Simulation summary

We ran DFT (r2SCAN) on Y2NiIn3 (Pmm2) and found that its absorptive part of the interband relative permittivity at 0.5 eV is 44, its absorptive part of the interband relative permittivity at 0.75 eV is 30, its absorptive part of the interband relative permittivity at 1 eV is 27, its absorptive part of the interband relative permittivity at 1.25 eV is 23, its absorptive part of the interband relative permittivity at 1.5 eV is 22 and its absorptive part of the interband relative permittivity at 2 eV is 16.
We ran DFT (r2SCAN) on amorphous In44Zn39Sn17 oxide (remark: a learned potential made the glass) and found that its εs is 14.269.
When ZnHg4SSe4 (R3m, #160) is calculated with MACE-MPA-0 (machine-learned potential), the V/N is 28.7 Å3/atom.
We ran DFT (r2SCAN) on Al3GaV4 (C2/m, #12) (remark: The state that began with all its spins parallel has lost its moments, and lies 55 meV per spin above this order in r2SCAN, which is far less than parallel spins do in the model. So its spins don't follow the model, and none of these values can be relied on) and found that its antiferromagnetic ordering temperature is 1190 K, its molecular-field ordering temperature is 1740 K, its Weiss temperature θW is -1820 K, its magnon bandwidth W is 641 meV and its maximum spin-wave velocity is 200 km s⁻¹.
We ran rVV10 on Ge3SeS5 (P3m1, #156) and found that its frequency of the lowest Γ-point optical mode (negative values denote imaginary frequencies) is 22.77 cm-1.
We ran r²SCAN + spin-orbit coupling on valence-band holes in SnZn2SiP4 (I-4, #82) and found that its absolute Seebeck coefficient S(T = 900 K) at doping level N = 1e+18 cm⁻³ is 706 μV/K, its absolute Seebeck coefficient S(T = 900 K) at doping level N = 1e+19 cm⁻³ is 508 μV/K, its absolute Seebeck coefficient S(T = 900 K) at doping level N = 1e+20 cm⁻³ is 313 μV/K and its absolute Seebeck coefficient S(T = 900 K) at doping level N = 1e+21 cm⁻³ is 135 μV/K.
We ran DFT (r2SCAN) on Ga7Ni3 (Im-3m, #229) and found that its first-neighbor distance r(Ni–Ga) is 2.44 Å.
When n-type conduction in AlInZnF6 (Imma, #74) is calculated with r²SCAN + spin-orbit coupling, the absolute Seebeck coefficient S(T = 900 K) at doping level N = 1e+18 cm⁻³ is -747 μV/K, the absolute Seebeck coefficient S(T = 900 K) at doping level N = 1e+19 cm⁻³ is -549 μV/K, the absolute Seebeck coefficient S(T = 900 K) at doping level N = 1e+20 cm⁻³ is -351 μV/K and the absolute Seebeck coefficient S(T = 900 K) at doping level N = 1e+21 cm⁻³ is -158 μV/K.